Simulation summary

A random solid solution of Al₃BiC₃ in R-3m was studied in r2SCAN (remark: The cell didn't keep the structure that is given, since its atoms moved up to 1.6 Å from their sites, so its values are those of a distorted form), where its atomic volume equals 14.1 A^3/atom.

Within r2SCAN, SnPt₄Pd₂ in P1 is found to have a first-neighbor distance r(Pt–Pt) of 2.72 angstrom, a first-neighbor distance r(Pd–Pd) of 2.75 angstrom, a nearest-neighbour Pt–Sn distance of 2.75 angstrom and a nearest-neighbour Pd–Sn distance of 2.76 angstrom.

The (101) surface of Sr5Mg4Zn in P4/mmm (15.9 Å film) was studied in r2SCAN (remark: doubtful: it includes the strain energy of another functional's geometry), where its surface energy per unit area equals 0.60 J/m2.

Within r²SCAN+U and HSE06, NiAsO3 in P1 (remark: signs depend on the cell's orientation) is found to have a piezoelectric constant e21 of 0.09 C/m², a piezoelectric constant e22 of 0.02 C/m², a piezoelectric constant e23 of -0.42 C/m², a piezoelectric constant e24 of -0.50 C/m², a piezoelectric constant e25 of 0.32 C/m² and a piezoelectric constant e26 of 0.37 C/m².

zinc-blende GaP in F-43m was studied in PBEsol, with the gap widened to HSE06's, where its high-frequency dielectric constant with the band gap corrected to the HSE06 value equals 9.3 and its static relative permittivity εr with the bandgap opened to match HSE06 equals 11.2.

Within r2SCAN, AlRu₄Zr₃ in R-3m is found to have a second-order elastic constant C11 of 318 GPa, a second-order elastic constant C12 of 133 GPa, a second-order elastic constant C13 of 148 GPa, a second-order elastic constant C33 of 309 GPa, a second-order elastic constant C44 of 104 GPa and a second-order elastic constant C14 of 18.8 GPa.

the MoSi2-type AlAu₂(213) surface in I4/mmm was studied in r2SCAN (remark: perhaps lowered by a distortion), where its surface energy per unit area equals 0.99 J/m2.

LaSrSi₃ in Cmcm was studied in r2SCAN, where its imaginary dielectric function ε2 (interband only) at 0.5 eV equals 63, its imaginary dielectric function ε2 (interband only) at 0.75 eV equals 38, its imaginary dielectric function ε2 (interband only) at 1 eV equals 32, its imaginary dielectric function ε2 (interband only) at 1.25 eV equals 24, its imaginary dielectric function ε2 (interband only) at 1.5 eV equals 17 and its imaginary dielectric function ε2 (interband only) at 2 eV equals 10.

Within r2SCAN, Al₄In₂As₅Sb in P3m1 (in the In₂Al₄P₅Sb lattice) is found to have a mean nearest-neighbour distance of 2.438 angstrom and a mean As-site bond distance (CN = 4) of 2.464 angstrom.

Within r2SCAN, HfZrCu6 in R-3 is found to have a Vzz(Hf) of 17.4 ×10²¹ V/m², a Hf-site field-gradient asymmetry parameter of 0.00, a modulus of the hafnium nuclear quadrupole coupling e²Qq/h of 1419 MHz, a max. NQR freq. (Hf) of 304 MHz, a Vzz(Zr) of 6.38 ×10²¹ V/m² and a Zr-site field-gradient asymmetry parameter of 0.00.

FeAcNaH₆ in P3m1 was studied in DSH, where its theoretical largest energy gap near the Fermi level equals 5.245 eV and its theoretical occupied-unoccupied gap equals 5.245 eV.

Within r²SCAN+rVV10 shifted to the HSE06 gap, AmK₂Cl₈ in C2/m is found to have a refractive index nb at 589 nm of 1.84, a principal refractive index at 589 nm (9° from a) of 1.83 and a refractive index approximately perpendicular to (001) at a wavelength of 589 nm of 2.18.

Within LDA, AgCuVSO3 in P1 is found to have an electronic density of states near the Fermi level (within about 0.2 eV) of 0.428 states/eV per atom.

Within r2SCAN, Eu₂SiN₃ in Cmce is found to have an absorption cross section per unit volume of a small sphere in water from 400 to 700 nm of 6.3 μm²/μm³ and an absorption cross section per unit volume of a small sphere in water from 700 to 1350 nm of 1.8 μm²/μm³.

Within r2SCAN, VCoAl2 in P4/mmm is found to have an absorption cross section per unit volume of a small sphere in water from 400 to 700 nm of 17 μm²/μm³ and an absorption cross section per unit volume of a small sphere in water from 700 to 1350 nm of 5.5 μm²/μm³.

Within r²SCAN with HSE06 band edges, antisite tin on the strontium sublattice (Sn_Sr) in SrSnO₃ (strontium stannate) in Imma (remark: further charges may be stable; The perfect crystal gains by a distortion that a defect or a carrier set off in another calculation, so it is probably unstable at 0 K, and these numbers are for the undistorted form) is found to have a luminescence band width at 300 K for capture of a hole by the defect with charge 0 of 0.61 eV.